Simulation summary

compound & space group & measured & functional & result \\
\hline
Al$_{5}$Gd$_{3}$O$_{12}$ & No. 230 & - & r2SCAN shifted to the HSE06 gap & long-wavelength limit of the optical refractive index n$_{∞}$ 1.83; optical dielectric constant 3.36; RI at 589 nm 1.85; Abbe number 60; photon energy at which the direct absorption coefficient reaches 1 μm⁻¹ 6.26 eV; calculated optical absorption onset relative to E$_{g}$ 0.27 eV \\
FrSb$_{2}$S$_{4}$ & No. 2 & - & r2SCAN+rVV10 shifted to the HSE06 gap & long-wavelength limit of the optical refractive index n$_{∞}$ 2.68; optical dielectric constant 7.18; RI at 589 nm 3.01; double refraction at long wavelengths 0.399; double refraction for 589 nm light 0.595; photon energy at which the direct absorption coefficient reaches 1 μm⁻¹ 2.43 eV \\
Rb3KAs2O5 & Cm & - & r2SCAN shifted to the HSE06 gap & long-wavelength limit of the optical refractive index n$_{∞}$ 1.71; optical dielectric constant 2.94; RI at 589 nm 1.75; double refraction at long wavelengths 0.066; double refraction for 589 nm light 0.080; Abbe number 28 \\
BiCaRbI$_{6}$ & No. 149 & - & r2SCAN shifted to the HSE06 gap with spin–orbit coupling & long-wavelength limit of the optical refractive index n$_{∞}$ 2.15; optical dielectric constant 4.63; RI at 589 nm 2.42; double refraction at long wavelengths 0.025; double refraction for 589 nm light 0.059; photon energy at which the direct absorption coefficient reaches 1 μm⁻¹ 2.49 eV \\
CrRb$_{2}$Cl$_{5}$ & No. 123 & - & r2SCAN+U+rVV10 shifted to the HSE06 gap & long-wavelength limit of the optical refractive index n$_{∞}$ 1.72; optical dielectric constant 2.96; RI at 589 nm 1.76; double refraction at long wavelengths 0.007; double refraction for 589 nm light 0.002; Abbe number 21 \\
HfCr$_{2}$CaO$_{6}$ & No. 146 & - & r2SCAN+U shifted to the HSE06 gap & long-wavelength limit of the optical refractive index n$_{∞}$ 2.08; optical dielectric constant 4.31; RI at 589 nm 2.12; double refraction at long wavelengths 0.033; double refraction for 589 nm light 0.033; Abbe number 33 \\
half-Heusler SnPdTi & No. 216 & - & r2SCAN shifted to the HSE06 gap & long-wavelength limit of the optical refractive index n$_{∞}$ 4.45; optical dielectric constant 19.8; RI at 589 nm 6.15; photon energy at which the direct absorption coefficient reaches 1 μm⁻¹ 1.65 eV; calculated optical absorption onset relative to E$_{g}$ 0.92 eV; photon energy at which the direct absorption coefficient reaches 10 μm⁻¹ 1.66 eV \\
RbCaCuF6 & Imma & - & r2SCAN shifted to the HSE06 gap & long-wavelength limit of the optical refractive index n$_{∞}$ 1.58; optical dielectric constant 2.49; RI at 589 nm 1.62; double refraction at long wavelengths 0.024; double refraction for 589 nm light 0.036; Abbe number 16 \\
YbKFr$_{2}$Cl$_{6}$ & No. 225 & - & r2SCAN+rVV10 shifted to the HSE06 gap & long-wavelength limit of the optical refractive index n$_{∞}$ 1.59; optical dielectric constant 2.54; RI at 589 nm 1.61; Abbe number 52; photon energy at which the direct absorption coefficient reaches 1 μm⁻¹ 3.90 eV; calculated optical absorption onset relative to E$_{g}$ 0.04 eV \\
SmPm$_{2}$Cs$_{3}$Te$_{6}$ & No. 12 & - & r2SCAN+rVV10 shifted to the HSE06 gap & long-wavelength limit of the optical refractive index n$_{∞}$ 2.48; optical dielectric constant 6.15; RI at 589 nm 2.81; double refraction at long wavelengths 0.129; double refraction for 589 nm light 0.252; photon energy at which the direct absorption coefficient reaches 1 μm⁻¹ 2.63 eV \\
ZrPbO$_{3}$ & No. 167 & ZrPbO3 (Pbam): refractive index = 2.16 (at 589 nm, least principal value), electronic permittivity = 4.8 & r2SCAN shifted to the HSE06 gap with spin–orbit coupling & long-wavelength limit of the optical refractive index n$_{∞}$ 2.42; optical dielectric constant 5.88; RI at 589 nm 2.54; double refraction at long wavelengths 0.037; double refraction for 589 nm light 0.039; Abbe number 16 \\
W$_{2}$Ag$_{2}$O$_{7}$ & No. 2 & - & r2SCAN shifted to the HSE06 gap & long-wavelength limit of the optical refractive index n$_{∞}$ 2.23; optical dielectric constant 4.98; RI at 589 nm 2.33; double refraction at long wavelengths 0.117; double refraction for 589 nm light 0.158; Abbe number 16 \\
KPbBr3 & R3c & - & r2SCAN+rVV10 shifted to the HSE06 gap & long-wavelength limit of the optical refractive index n$_{∞}$ 1.99; optical dielectric constant 3.95; RI at 589 nm 2.09; double refraction at long wavelengths 0.021; double refraction for 589 nm light 0.024; Abbe number 12 \\
C$_{12}$H$_{16}$N$_{6}$O$_{6}$ & No. 14 & - & r2SCAN+rVV10 shifted to the HSE06 gap & long-wavelength limit of the optical refractive index n$_{∞}$ 1.79; optical dielectric constant 3.22; RI at 589 nm 1.89; double refraction at long wavelengths 0.473; double refraction for 589 nm light 0.650; photon energy at which the direct absorption coefficient reaches 1 μm⁻¹ 3.27 eV \\
ZrMgN$_{2}$ & No. 62 & - & r2SCAN shifted to the HSE06 gap & long-wavelength limit of the optical refractive index n$_{∞}$ 2.43; optical dielectric constant 5.91; RI at 589 nm 2.56; double refraction at long wavelengths 0.099; double refraction for 589 nm light 0.150; photon energy at which the direct absorption coefficient reaches 1 μm⁻¹ 2.95 eV \\
Sn$_{2}$MnRa$_{3}$O$_{9}$ & No. 164 & - & r2SCAN+U shifted to the HSE06 gap & long-wavelength limit of the optical refractive index n$_{∞}$ 2.32; optical dielectric constant 5.40; RI at 589 nm 2.64; double refraction at long wavelengths 0.009; double refraction for 589 nm light 0.057; photon energy at which the direct absorption coefficient reaches 1 μm⁻¹ 2.20 eV \\
W$_{3}$Bi$_{17}$O$_{34}$ & No. 1 & - & r2SCAN+U shifted to the HSE06 gap & long-wavelength limit of the optical refractive index n$_{∞}$ 2.44; optical dielectric constant 5.97; RI at 589 nm 2.62; double refraction at long wavelengths 0.071; double refraction for 589 nm light 0.095; photon energy at which the direct absorption coefficient reaches 1 μm⁻¹ 2.73 eV \\
NbRhRa$_{2}$O$_{6}$ & No. 225 & - & r2SCAN shifted to the HSE06 gap & long-wavelength limit of the optical refractive index n$_{∞}$ 2.38; optical dielectric constant 5.66; RI at 589 nm 2.48; photon energy at which the direct absorption coefficient reaches 1 μm⁻¹ 3.01 eV; calculated optical absorption onset relative to E$_{g}$ 0.34 eV; photon energy at which the direct absorption coefficient reaches 10 μm⁻¹ 3.97 eV \\
VHSe$_{2}$ & No. 160 & - & r2SCAN+rVV10 shifted to the HSE06 gap & long-wavelength limit of the optical refractive index n$_{∞}$ 3.60; optical dielectric constant 12.9; RI at 589 nm 4.39; double refraction at long wavelengths 0.535; double refraction for 589 nm light 1.022; photon energy at which the direct absorption coefficient reaches 1 μm⁻¹ 2.37 eV \\
Mg$_{2}$BaCsF$_{7}$ & No. 123 & - & r2SCAN shifted to the HSE06 gap & long-wavelength limit of the optical refractive index n$_{∞}$ 1.47; optical dielectric constant 2.15; RI at 589 nm 1.47; double refraction at long wavelengths 0.007; double refraction for 589 nm light 0.008; Abbe number 97 \\
RaMgBiH & P3m1 & - & r2SCAN shifted to the HSE06 gap with spin–orbit coupling & long-wavelength limit of the optical refractive index n$_{∞}$ 2.99; optical dielectric constant 8.95; RI at 589 nm 3.86; double refraction at long wavelengths 0.292; double refraction for 589 nm light 0.557; photon energy at which the direct absorption coefficient reaches 1 μm⁻¹ 1.73 eV \\
KIF$_{2}$ & No. 166 & - & r2SCAN shifted to the HSE06 gap & long-wavelength limit of the optical refractive index n$_{∞}$ 1.60; optical dielectric constant 2.56; RI at 589 nm 1.62; double refraction at long wavelengths 0.248; double refraction for 589 nm light 0.267; Abbe number 35 \\
LiBiIn2O6 & R3 & - & r2SCAN shifted to the HSE06 gap & long-wavelength limit of the optical refractive index n$_{∞}$ 2.07; optical dielectric constant 4.29; RI at 589 nm 2.17; double refraction at long wavelengths 0.035; double refraction for 589 nm light 0.033; photon energy at which the direct absorption coefficient reaches 1 μm⁻¹ 2.83 eV \\
Ba$_{2}$SeS$_{6}$ & No. 2 & - & r2SCAN+rVV10 shifted to the HSE06 gap & long-wavelength limit of the optical refractive index n$_{∞}$ 2.38; optical dielectric constant 5.68; RI at 589 nm 2.73; double refraction at long wavelengths 0.471; double refraction for 589 nm light 0.600; photon energy at which the direct absorption coefficient reaches 1 μm⁻¹ 2.12 eV \\